Calculated properties

PET-MAD-S 1.6 (machine-learned potential) predicts that LaGaAsBi (space group C2221) has a cell volume of 426.7 Å³, a number of atoms in the cell of 16 and a volume per atom of 26.67 Å³.